According to PBEsol, quasi-harmonic to first order, at constant pressure, with the electrons' part, if any, LaRh (#221) has a constant-pressure heat capacity at 300 K calculated with PBEsol of 51.0 J/(mol K). According to PBEsol, quasi-harmonic to first order, at constant pressure, with the electrons' part, if any, Mo2NiAl2B2 (#65) has a constant-pressure heat capacity at 300 K calculated with PBEsol of 142.1 J/(mol K). According to PBEsol, quasi-harmonic to first order, at constant pressure, with the electrons' part, if any, CuPS3 (C2221) has a constant-pressure heat capacity at 300 K calculated with PBEsol of 108.5 J/(mol K). At the PBEsol, quasi-harmonic to first order, at constant pressure, with the electrons' part, if any level, KSm2Hg2Tl (#123) shows a constant-pressure heat capacity at 300 K calculated with PBEsol of 154.8 J/(mol K).